At the HSE06 with spin–orbit coupling level, an In0.5625Al0.4375As/AlAs0.5625Sb0.4375 heterostructure, coherently strained to (001)-oriented InP shows an electron barrier from the first layer into the second of 0.413 eV, a hole barrier from the first layer into the second of -0.153 eV, a computed first layer's gap of 1.293 eV and a computed second layer's gap of 1.553 eV.